crystal & space group & system & theory & remark & result \\
\hline
monoclinic ordered BeSiAs$_{1.5}$P$_{0.5}$ & C2 & silicon-on-beryllium antisite defect, in the growth that favours it most & r2SCAN with HSE06 band edges & further charges may be stable & formation energy with Fermi level at valence band top (charge +2) -0.43 eV; formation energy with Fermi level at valence band top (charge +1) 0.96 eV; formation energy with Fermi level at valence band top (charge 0) 2.39 eV \\
trigonal ordered Mg$_{0.5}$Hg$_{0.5}$S & P3m1 & sulfur-on-mercury antisite defect, in the growth that favours it most & r2SCAN with HSE06 band edges & further charges may be stable & formation energy with Fermi level at valence band top (charge +3) 0.69 eV; formation energy with Fermi level at valence band top (charge +2) 0.33 eV; formation energy with Fermi level at valence band top (charge +1) 0.93 eV; formation energy with Fermi level at valence band top (charge 0) 1.85 eV; formation energy with Fermi level at valence band top (charge -1) 3.37 eV; formation energy with Fermi level at valence band top (charge -2) 4.72 eV \\
monoclinic AuAgTeSe$_{3}$ & P2$_{1}$/m & tellurium vacancy, in the growth that favours it most & r2SCAN+rVV10 with HSE06 band edges & - & formation energy with Fermi level at valence band top (charge -2) 2.46 eV; formation energy with Fermi level at valence band top (charge -3) 3.15 eV; formation energy with Fermi level at valence band top (charge -4) 3.89 eV \\
β-Cu$_{4}$BaS$_{3}$ & - & phosphorus on the sulfur site, site 4c at 0 0.94 0.25, in the growth that favours it most & r2SCAN with HSE06 band edges & The perfect crystal gains by a distortion that a defect or a carrier set off in another calculation, so it is probably unstable at 0 K, and these numbers are for the undistorted form & formation energy with Fermi level at valence band top (charge 0) 1.14 eV; formation energy with Fermi level at valence band top (charge -1) 1.16 eV \\
CuInHfS4 & Imma & Tb on In's site, in the growth that favours it most & r2SCAN with HSE06 band edges & - & formation energy with Fermi level at valence band top (charge 0) 0.07 eV \\
monoclinic YBaKSi$_{2}$O$_{7}$ & P2$_{1}$/c & praseodymium on the yttrium site, in the growth that favours it most & r2SCAN with HSE06 band edges & - & formation energy with Fermi level at valence band top (charge +1) -0.71 eV; formation energy with Fermi level at valence band top (charge 0) 0.18 eV \\
tetragonal TaRhSr$_{2}$O$_{6}$ & I4/m & tantalum vacancy, in the growth that favours it most & r2SCAN with HSE06 band edges & further charges may be stable & formation energy with Fermi level at valence band top (charge -4) 7.95 eV; formation energy with Fermi level at valence band top (charge -5) 9.57 eV \\
orthorhombic VMgAgO$_{4}$ & Pnma & silver-on-magnesium antisite defect, in equilibrium with the phases into which the crystal would decompose & r2SCAN with HSE06 band edges & - & formation energy with Fermi level at valence band top (charge 0) 0.55 eV; formation energy with Fermi level at valence band top (charge -1) 1.82 eV \\
monoclinic ThK$_{2}$SeS$_{2}$ & C2/m & barium on the potassium site, site 2d at 0 0.5 0.5, in the growth that favours it most & r2SCAN+rVV10 with HSE06 band edges & further charges may be stable & formation energy with Fermi level at valence band top (charge +1) -2.46 eV \\
hexagonal CuLa$_{3}$GeSe$_{7}$ & P6$_{3}$ & aluminum on the germanium site, in the growth that favours it most & r2SCAN+rVV10 with HSE06 band edges & - & formation energy with Fermi level at valence band top (charge +1) 0.91 eV; formation energy with Fermi level at valence band top (charge 0) 0.49 eV; formation energy with Fermi level at valence band top (charge -1) 0.55 eV \\
orthorhombic Bi$_{2}$O$_{5}$Te & Aem2 & tin on the bismuth site, site 4c at 0.38 0.25 0.48, in the growth that favours it most & r2SCAN+rVV10 with HSE06 band edges & - & formation energy with Fermi level at valence band top (charge -1) 3.87 eV \\
rhombohedral Al$_{4}$B$_{6}$O$_{15}$ & R3 & aluminum-on-boron antisite defect, site 9b at 0.2 0.14 0.66, in the growth that favours it most & r2SCAN with HSE06 band edges & further charges may be stable & formation energy with Fermi level at valence band top (charge 0) 1.62 eV; formation energy with Fermi level at valence band top (charge -1) 8.09 eV; formation energy with Fermi level at valence band top (charge -2) 13.95 eV \\
GaAlN2 & Pmc21 & Fe on Ga's site, in the growth that favours it most & r2SCAN with HSE06 band edges & - & formation energy with Fermi level at valence band top (charge +2) 0.36 eV; formation energy with Fermi level at valence band top (charge +1) 0.59 eV; formation energy with Fermi level at valence band top (charge 0) 1.39 eV; formation energy with Fermi level at valence band top (charge -1) 4.88 eV; formation energy with Fermi level at valence band top (charge -2) 10.20 eV \\
orthorhombic Nb$_{2}$CaO$_{4}$ & Pbcm & carbon on the oxygen site, site 8e at 0.01 0.14 0.5, in the growth that favours it most & r2SCAN with HSE06 band edges & - & formation energy with Fermi level at valence band top (charge -2) 4.12 eV \\
triclinic SnZnCu$_{2}$SeS$_{3}$ & P1 & magnesium on the copper site, site 1a at 0.21 0.74 0.47, in the growth that favours it most & r2SCAN with HSE06 band edges & - & formation energy with Fermi level at valence band top (charge +1) 0.01 eV; formation energy with Fermi level at valence band top (charge 0) 1.15 eV \\
orthorhombic HfBa$_{3}$F$_{10}$ & Cmcm & fluorine vacancy, site 8f at 0 0.4 0.04, in the growth that favours it most & r2SCAN with HSE06 band edges & - & formation energy with Fermi level at valence band top (charge +1) -6.42 eV; formation energy with Fermi level at valence band top (charge 0) 1.11 eV; formation energy with Fermi level at valence band top (charge -1) 9.57 eV \\
rhombohedral ScKO$_{2}$ & R-3m & oxygen self-interstitial, in the growth that favours it most & r2SCAN with HSE06 band edges & further charges may be stable & formation energy with Fermi level at valence band top (charge +2) 2.15 eV; formation energy with Fermi level at valence band top (charge +1) 1.78 eV; formation energy with Fermi level at valence band top (charge 0) 2.84 eV; formation energy with Fermi level at valence band top (charge -1) 6.20 eV; formation energy with Fermi level at valence band top (charge -2) 9.46 eV \\
tetragonal lithium scandate (LiScO$_{2}$) & I4$_{1}$/amd & chlorine on the oxygen site, in the growth that favours it most & r2SCAN with HSE06 band edges & further charges may be stable & formation energy with Fermi level at valence band top (charge +1) -2.29 eV; formation energy with Fermi level at valence band top (charge 0) 2.91 eV \\
tetragonal AlGaBaTe$_{4}$ & P4/nbm & silicon on the aluminum site, in the growth that favours it most & r2SCAN+rVV10 with HSE06 band edges & - & formation energy with Fermi level at valence band top (charge +1) -0.66 eV; formation energy with Fermi level at valence band top (charge 0) 0.80 eV \\
orthorhombic CuKS & Pnma & copper self-interstitial, in the growth that favours it most & r2SCAN+rVV10 with HSE06 band edges & - & formation energy with Fermi level at valence band top (charge +1) -0.01 eV; formation energy with Fermi level at valence band top (charge 0) 2.10 eV; formation energy with Fermi level at valence band top (charge -1) 4.49 eV \\
orthorhombic ordered Ga$_{0.25}$Al$_{0.75}$N & Pmn2$_{1}$ & silicon on the aluminum site, site 2a at 0 0.83 0.5, in the growth that favours it most & r2SCAN with HSE06 band edges & - & formation energy with Fermi level at valence band top (charge +1) -2.72 eV; formation energy with Fermi level at valence band top (charge 0) 2.19 eV; formation energy with Fermi level at valence band top (charge -1) 7.92 eV \\
monoclinic PdGeO$_{4}$ & C2/m & germanium vacancy, in equilibrium with the phases into which the crystal would decompose & r2SCAN+rVV10 with HSE06 band edges & - & formation energy with Fermi level at valence band top (charge -4) 15.32 eV \\
beta-barium hexafluorozirconate & - & fluorine self-interstitial, in the growth that favours it most & r2SCAN with HSE06 band edges & - & formation energy with Fermi level at valence band top (charge +1) 0.45 eV; formation energy with Fermi level at valence band top (charge 0) 1.66 eV; formation energy with Fermi level at valence band top (charge -1) 4.08 eV \\
orthorhombic ZnErCsSe$_{3}$ & Cmcm & erbium vacancy, in the growth that favours it most & r2SCAN+rVV10 with HSE06 band edges & further charges may be stable & formation energy with Fermi level at valence band top (charge -3) 5.73 eV \\